At the r2SCAN level, Al1 Mo1 Nb1 Ti1 in P4mm shows a Nb quadrupolar coupling magnitude of 7.52 MHz, a highest ν_NQR(Nb) of 1.25 MHz, an EFG tensor eigenvalue Vzz for Mo of 3.70 ×10²¹ V/m², a (Vxx − Vyy)/Vzz at the Mo site of 0.00, a Mo quadrupolar coupling magnitude of 1.97 MHz and a highest ν_NQR(Mo) of 0.590 MHz.
At the r2SCAN level, AgBi2O4 in P4/ncc (at 300 K) shows a size of cubic forces relative to harmonic forces in per cent for classical thermal motion of 18, a four-phonon share of heat-carrying phonon scattering in per cent of 8 and a percentage of lattice thermal conductivity from wave-like tunnelling of 8.